When LuScPt2 (Fm-3m) is calculated with DFT (r2SCAN), the magnetic moment per formula unit is 0.00 μB.
When Al₂NiIrCo₄ (Cmmm) is calculated with PBEsol+SOC (remark: another spin order may be lower), the magnetic moment per formula unit is 2.83 μB.
We ran DFT (PBEsol) on VHf (Pm-3m) (remark: not the ground state) and found that its magnetic moment per formula unit is 1.73 μB.
We ran r2SCAN+rVV10 on LaWN3 (Pna21) and found that its magnetic moment per formula unit is 0.00 μB.
When NaBiSnB₁₂C₇N₁₂H₁₆ (P1) is calculated with r2SCAN+rVV10, the magnetic moment per formula unit is 0.00 μB.
We ran DFT (r2SCAN) on Fe₃B (Cmcm) and found that its magnetic moment per formula unit is 7.26 μB.
When LaIrSi3 (I4mm) is calculated with DFT (r2SCAN), the magnetic moment per formula unit is 0.00 μB.
We ran r2SCAN+U on Ir₄Cu₄BiBa₇O₂₄ (P-4) and found that its magnetic moment per formula unit is 0.00 μB.
We ran DFT (r2SCAN) on Hf₃ScCaN₅ (P6₃mc) and found that its magnetic moment per formula unit is 0.00 μB.
When VBaCl₆ (R-3) is calculated with GAM (remark: another spin order may be lower), the magnetic moment per formula unit is 1.00 μB.
When Re₈USc₃ (P3m1) is calculated with DFT (r2SCAN) (remark: another spin order may be lower), the magnetic moment per formula unit is 2.02 μB.
We ran DFT (r2SCAN) on Zn₁₂CuBa (Fm-3c) and found that its magnetic moment per formula unit is 0.00 μB.
We ran LDA+U on NiLaO₆Cl (P312) (remark: not the ground state) and found that its magnetic moment per formula unit is 2.00 μB.
We ran r2SCAN+rVV10 on rock-salt TaC and found that its magnetic moment per formula unit is 0.00 μB.
We ran r2SCAN+rVV10 on BiI₃ (C2/m) and found that its magnetic moment per formula unit is 0.00 μB.
We ran DFT (r2SCAN) on CaFeOSe (Cmc21) and found that its magnetic moment per formula unit is 0.00 μB.